We ran PBEsol on HSE06 bands + spin-orbit coupling on zinc-blende boron phosphide and found that its electron mobility at 300 K (mean over directions) is 1400 cm²/(V s), its electron mobility at 300 K (along the stress) is 1400 cm²/(V s), its electron mobility at 300 K (across the stress, on average) is 1400 cm²/(V s), its hole mobility at 300 K (mean over directions) is 1020 cm²/(V s), its hole mobility at 300 K (along the stress) is 1020 cm²/(V s) and its hole mobility at 300 K (across the stress, on average) is 1020 cm²/(V s). When it is measured, the electron mobility is 40 cm²/(V s) (300 K) and the hole mobility is 70 cm²/(V s) (sphalerite, low-temperature, 298 K).